DFT results

With r2SCAN, we obtain for La2Ru3RhSi4 (P-4m2) a unit cell volume (Z = 1) of 178.3 Å³.

With r2SCAN, we obtain for the lead bismuth vanadium oxide PbBiVO5 (C2/m) a unit cell volume (Z = 4) of 487.4 Å³.